Computed values

amorphous Si–C–N (46 at.% Si, 20 at.% C and 34 at.% N, ρ = 2.736 g/cm³)
functional: r2SCAN+rVV10
remark: a learned potential made the glass; the glass is under strong stress
vibrational entropy at 300 K: 1.27 k_B per atom
zero-point energy: 102 meV/atom

tetragonal Ta$_4$CuGe (space group I422, no. 97)
functional: r²SCAN
energy above the convex hull: 0.0 meV/atom
atomisation energy per atom: 6.86 eV atom⁻¹
DOS(E$_F$): 0.51 per eV per atom
unenhanced Sommerfeld coefficient γ: 7.26 mJ/(mol K²)
density ρ: 14.62 g/cm3
formation energy with SOC: -0.262 eV atom⁻¹

orthorhombic Y$_2$Co$_2$In (space group Immm, no. 71), at the lattice parameters of Y$_2$Ir$_2$In
functional: PBEsol+DMFT
γ$_{el}$: 19.495 mJ/(mol K²)

monoclinic Zr$_2$GeO$_6$ (space group C2/c, no. 15)
functional: PET-MAD, harmonic, on a structure that the potential relaxed and DFT didn't
upper-to-lower edge frequency ratio of the lowest phonon band gap (machine-learning potential, 1 if no gap): 1
zero-point energy from a machine-learned potential: 73.9 meV/atom
harmonic lattice entropy at 298 K from ML force field phonons: 150.3 J/(mol K)